Calculated properties

| formula | space group | method | remark | result |
|---|---|---|---|---|
| C13H14Cl2SiZr | P-1, no. 2 | r2SCAN+rVV10 | - | electron effective mass 6.20 m0 |
| Sn2(SO4)F2·H2O | P21/c, no. 14 | r2SCAN+rVV10 | - | linear pressure coefficient of Eg -25.2 meV/GPa; computed hydrostatic deformation potential of the gap (dE_g/dlnV) 0.63 eV; computed hydrostatic deformation potential of the lowest direct gap (dE/d ln V) 0.60 eV; K 24.8 GPa |
| fergusonite praseodymium niobate | - | r²SCAN | 4f levels left out | E_above_hull 0.0 meV/atom; mass per unit volume 6.01 g/cm^3 |
| tetragonal zircon bismuth vanadate | - | r2SCANh | - | formation energy per atom -2.1 eV/atom |